Calculated properties

r2SCAN+rVV10 run on TeO2 (P212121) finished: density = 5.83 g/cm³, energy above competing phases = -59 meV/atom, cohesive energy = 3.85 eV/atom; vs experiment: TeO2 (P41212): cohesive energy = 3.57 eV per atom (heats of formation); TeO2 (tetragonal 422, P41212): density = 5990 kg/m³
r²SCAN run on NaMgCl3 (#62) finished: density = 2.38 g/cm³, energy above competing phases = 19 meV/atom, cohesive energy = 3.46 eV/atom
r²SCAN run on NbCo2Cu (#225) finished: density = 9.351 g/cm³, mean distance to the nearest neighbour = 2.510 Å, lattice constant a = 5.798 Å, mean distance from the Cu site to its 8 nearest neighbours = 2.510 Å
r²SCAN run on CaRh2O6 (#162) finished: density = 4.972 g/cm³, mean distance to the nearest neighbour = 1.996 Å, lattice constant a = 5.163 Å, lattice constant c = 4.946 Å, mean distance from the Ca site to its 6 nearest neighbours = 2.364 Å
rev-vdW-DF2 run on MgAl2Se4 (#166) finished: density = 3.844 g/cm³, mean distance to the nearest neighbour = 2.412 Å, lattice constant a = 3.900 Å, lattice constant c = 38.78 Å, mean distance from the Se site to its first shell of neighbours = 2.448 Å
r²SCAN run on Ca2Co2Ga3 (C2/m) finished: density = 5.24 g/cm³
r2SCAN+U run on PbCrO3 (#221) finished: density = 8.91 g/cm³
r2SCAN+U run on CaIrO3-type Ga2O3 (#63), spin polarisation off finished: density = 6.75 g/cm³; vs experiment: Ga2O3 (hexagonal): density = 6440 kg/m³